Calculated properties

| formula | symmetry | method | remark | result |
|---|---|---|---|---|
| GaAl4As5 | Imm2 | SevenNet-0 (machine-learned potential) | - | cell volume V 471.1 Å³; number of formula units Z 2; volume per atom 23.56 Å³ |
| orthorhombic Ca2Ga3Pd | Fmmm | r2SCAN | - | cell volume V 1013 Å³; number of atoms in the cell 48; volume per atom 21.11 Å³ |
| tetragonal AlCNiRh2 | P4/mmm | vdW-DF-cx | - | cell volume V (5 atoms) 60.63 Å³ |
| tetragonal Cu2MgSe4Si | I-42m | PBEsol+D3(BJ)-ATM | - | cell volume V (16 atoms) 335.4 Å³ |
| tetragonal Cu2LuO2ScTe2 | P4mm | optPBE-vdW | - | cell volume V (8 atoms) 143.7 Å³ |
| tetragonal BaCu6S4 | I4/mmm | r2SCAN | - | cell volume V 360.4 Å³; number of atoms in the cell 22 |
| trigonal CoCu2 | P-3m1 | HSE12 | doubtful | cell volume V 75.18 Å³; number of atoms in the cell 6; volume per atom 12.53 Å³ |
| orthorhombic hafnium carbodiimide (Hf(CN2)2) | Pbcn | r2SCANh | - | cell volume V 451.1 Å³; number of atoms in the cell 28 |
| Ge3P4 | P-43m | PBEsol | - | cell volume V 138.0 Å³; number of atoms in the cell 7 |
| Ta3Ni | Pm-3n | r2SCAN+rVV10 | - | cell volume V (Z = 2) 128.7 Å³ |
| orthorhombic AlAs4Ga3 | Fmm2 | GFN1-xTB (tight binding) | - | cell volume V (32 atoms) 748.4 Å³; volume per atom 23.39 Å³ |
| trigonal N3NbTiZr | P3m1 | r2SCAN | - | cell volume V 64.51 Å³; number of atoms in the cell 6 |
| orthorhombic BaCuO7V2 | Pnma | r2SCAN+U | - | cell volume V 622.6 Å³; number of formula units Z 4 |
| PtZnSi | Pnma | r2SCAN | - | cell volume V (12 atoms) 178.1 Å³ |
| orthorhombic BRuTa | Pmma | r2SCAN | - | cell volume V 217.6 Å³; number of atoms in the cell 18; volume per atom 12.09 Å³ |
| PbFCl-type gadolinium oxychloride | - | r2SCAN | - | cell volume V 104.5 Å³; number of atoms in the cell 6 |